Simulation summary

at 1064 nm, r2SCAN carried to HSE06's gap by Miller's rule run on SnHPO3 (Cc) finished: maximum second-order NLO coefficient d with the second harmonic co-polarized with the 1064 nm pump = 2.26 pm/V, powder SHG coefficient at 1064 nm = 1.68 pm/V, nonlinear optical figure of merit d²/n³ for phase matching at 1064 nm = 0.488 pm²/V², effective nonlinear coefficient d_eff at 1064 nm in the optimum phase-matching direction = 1.76 pm/V